crystal; symmetry; theory; remark; result
hexagonal Zr4AuGaN2; P-6m2; MS-B86bl; -; density of states within about 0.2 eV of the Fermi level 0.470 states/eV per atom
Ca2RuPtSn4; Amm2; r2SCAN meta-GGA; -; states at the Fermi level 0.36 per eV per atom
monoclinic AgReCl6; C2/m; r²SCAN+rVV10 shifted to the HSE06 gap; -; "calculated onset above band gap 0.11 eV; onset of direct absorption at 10 per μm 1.09 eV; direct absorption at 589 nm 5.3 per μm; efficiency of an ideal solar cell 0.5 μm thick by direct absorption 25.7 %"
Mg2Ir2AgZn5; P4/mbm; r2SCAN meta-GGA; -; "colour CIELAB (L*) 80; colour CIELAB (a*) 1; colour CIELAB (b*) 8; colour CIELAB (C*) 8"
Ag2TeCl6; R-3; r²SCAN+rVV10; -; "electron density of states mass 3.7 m_e; effective density of conduction states at 300 K 1.8e+20 per cm³; distance to the next conduction band 0.15 eV; hole mass 2.7 m_e; hole density of states mass 9.1 m_e; effective density of valence states at 300 K 6.9e+20 per cm³"
monoclinic CoMn2Ti2S8; C2/m; r2SCAN meta-GGA; -; "magnetisation 0.46 T; spin polarisation at Fermi level 100 %"
monoclinic Ge5Te4Se; C2/m; r²SCAN+SOC; The undoped crystal's own electrons and holes change the coefficient by 10 μV/K or more up to 10¹⁸ per cm³ at 300 K, up to 10¹⁹ at 600 K and up to 10²⁰ at 900 K, and the second set's often at heavier doping and lower temperature too. Those values hang on the gap, and on giving electrons and holes the same relaxation time. r2SCAN usually makes a gap too narrow. HSE06 gives these bands a gap of 0.28 eV; "undoped conductivity over relaxation time (third, 300 K) 0.57 ×10¹⁸ per Ω m s; undoped conductivity over relaxation time (third, 600 K) 3.8 ×10¹⁸ per Ω m s; undoped conductivity over relaxation time (third, 900 K) 10 ×10¹⁸ per Ω m s"
tetragonal ZnIn2S4; I-42m; r2SCAN meta-GGA; -; "nearest neighbours (Zn–S) 2.34 Å; nearest neighbours (In–S) 2.48 Å"
pyrochlore Ca2Ru2O7; -; HSE06 hybrid DFT; -; calculated band gap 0.93 eV
orthorhombic ScPd4Cu; Cmmm; r2SCAN meta-GGA; -; "absorption of a small sphere in water (400 to 700 nm) 13 μm²/μm³; absorption of a small sphere in water (700 to 1350 nm) 5.2 μm²/μm³"
Y8S7; Fm-3m; r2SCAN meta-GGA; -; "interband ε2 (0.5 eV) 95; interband ε2 (0.75 eV) 55; interband ε2 (1 eV) 32; interband ε2 (1.25 eV) 20; interband ε2 (1.5 eV) 12; interband ε2 (2 eV) 6.0"
hexagonal Mo2Co3Ir3; P-6m2; r2SCAN meta-GGA; -; "reflectance (450 nm) 68 %; reflectance (550 nm) 66 %; reflectance (633 nm) 65 %; reflectance (650 nm) 64 %"
tetragonal CaAmV2O8; I-4m2; r²SCAN shifted to the HSE06 gap; -; "refractive index at long wavelengths 2.16; electronic permittivity 4.68; refractive index at 589 nm 2.46; birefringence at long wavelengths 0.246; birefringence at 589 nm 0.462; onset of direct absorption at 1 per μm 2.20 eV"
hexagonal SrIr3Al2; P6/mmm; r2SCAN meta-GGA; -; "reflectance (450 nm) 53 %; reflectance (550 nm) 62 %; reflectance (633 nm) 72 %; reflectance (650 nm) 74 %"
tetragonal Ni4Zn5; I4/mmm; r2SCAN meta-GGA; -; "unscreened plasma energy of free electrons 4.95 eV; least unscreened plasma energy over polarisations 4.62 eV; lowest plasmon 13.33 eV; plasmonic quality −ε1/ε2 at 633 nm 0.34; sunlight absorbed by an opaque piece 36 %; daylight through a 10 nm film 31 %"
tetragonal La2Te3; I-42d; r²SCAN+rVV10; -; "mean Bader basin volume (La) 23.0 Å³; mean Bader basin volume (Te) 40.7 Å³"